We ran r2SCAN on PdPt$_{3}$ [Cmmm, #65] and found that its hull distance is 0.0 meV atom⁻¹, its cohesive energy E$_{c}$ is 5.32 eV per atom, its D(E$_{F}$) is 1.71 per eV per atom, its γ$_{bare}$ is 16.12 mJ/(mol K²), its mass density is 18.93 g cm⁻³ and its DFT+SOC formation energy is -0.033 eV per atom.

When CaMnGe$_{2}$ [P2$_{1}$/m, #11] is calculated with r2SCAN, the hull distance is 98 meV atom⁻¹, the cohesive energy E$_{c}$ is 3.70 eV per atom, the D(E$_{F}$) is 0.40 per eV per atom, the γ$_{bare}$ is 3.80 mJ/(mol K²) and the mass density is 4.91 g cm⁻³.

We ran r2SCAN on SrCoNiGe$_{2}$ [I-4m2, #119] and found that its hull distance is 0.0 meV atom⁻¹, its cohesive energy E$_{c}$ is 4.24 eV per atom, its D(E$_{F}$) is 0.40 per eV per atom, its γ$_{bare}$ is 4.75 mJ/(mol K²) and its mass density is 6.51 g cm⁻³.

We ran r²SCAN+rVV10 on HgBi2 [P-3m1] and found that its hull distance is 59 meV atom⁻¹, its cohesive energy E$_{c}$ is 1.89 eV per atom, its D(E$_{F}$) is 0.28 per eV per atom, its γ$_{bare}$ is 2.01 mJ/(mol K²), its mass density is 10.68 g cm⁻³ and its DFT+SOC formation energy is 0.061 eV per atom.

We ran r2SCAN on Pd$_{2}$RuO$_{6}$ [P4$_{2}$/mnm, #136] and found that its hull distance is 7 meV atom⁻¹, its cohesive energy E$_{c}$ is 4.21 eV per atom, its D(E$_{F}$) is 0.43 per eV per atom, its γ$_{bare}$ is 9.18 mJ/(mol K²) and its mass density is 7.08 g cm⁻³.

When Ta$_{2}$Se$_{3}$S [P-6m2, #187] is calculated with r²SCAN+rVV10, the hull distance is 10 meV atom⁻¹, the cohesive energy E$_{c}$ is 5.64 eV per atom, the D(E$_{F}$) is 0.43 per eV per atom, the γ$_{bare}$ is 6.06 mJ/(mol K²), the mass density is 8.05 g cm⁻³ and the DFT+SOC formation energy is -0.995 eV per atom.

When LaAgGa [Pmma] is calculated with r2SCAN, the hull distance is 50 meV atom⁻¹, the cohesive energy E$_{c}$ is 3.73 eV per atom, the D(E$_{F}$) is 0.64 per eV per atom, the γ$_{bare}$ is 4.53 mJ/(mol K²) and the mass density is 7.08 g cm⁻³.

We ran r2SCAN on Ca2Ni3PdAs4 [P-4m2] and found that its hull distance is 10 meV atom⁻¹, its cohesive energy E$_{c}$ is 4.11 eV per atom, its D(E$_{F}$) is 0.52 per eV per atom, its γ$_{bare}$ is 12.2 mJ/(mol K²) and its mass density is 6.53 g cm⁻³.

We ran r2SCAN on SrRuIrAs2 [I-4m2] and found that its hull distance is 0.0 meV atom⁻¹, its cohesive energy E$_{c}$ is 4.96 eV per atom, its D(E$_{F}$) is 0.36 per eV per atom, its γ$_{bare}$ is 4.25 mJ/(mol K²), its mass density is 8.73 g cm⁻³ and its DFT+SOC formation energy is -0.753 eV per atom.

We ran r2SCAN on Na2Pd2PaS4 [C2/m] and found that its hull distance is 61 meV atom⁻¹, its cohesive energy E$_{c}$ is 4.42 eV per atom, its D(E$_{F}$) is 0.15 per eV per atom, its γ$_{bare}$ is 3.15 mJ/(mol K²), its mass density is 5.56 g cm⁻³ and its DFT+SOC formation energy is -1.249 eV per atom.

We ran r2SCAN on Mg$_{6}$ZnGa$_{2}$ [C2/m, #12] and found that its hull distance is 84 meV atom⁻¹, its cohesive energy E$_{c}$ is 1.99 eV per atom, its D(E$_{F}$) is 0.35 per eV per atom, its γ$_{bare}$ is 7.47 mJ/(mol K²) and its mass density is 3.31 g cm⁻³.

We ran r2SCAN on Sc5Ti3N8 [R-3m] and found that its hull distance is 4 meV atom⁻¹, its cohesive energy E$_{c}$ is 6.62 eV per atom, its D(E$_{F}$) is 0.27 per eV per atom, its γ$_{bare}$ is 10.2 mJ/(mol K²) and its mass density is 4.73 g cm⁻³.